Computed values

With r2SCAN+rVV10, we obtain for ScBiSe<sub>3</sub> (space group R3m) a unit cell volume (hexagonal axes, 15 atoms) of 396.4 Å³ and a volume per atom of 26.43 Å³.
With DFT-r2SCAN, we obtain for K2Cu3CdF12 (space group R-3m) a unit cell volume (hexagonal axes) of 780.3 Å³ and a number of atoms in the cell of 54.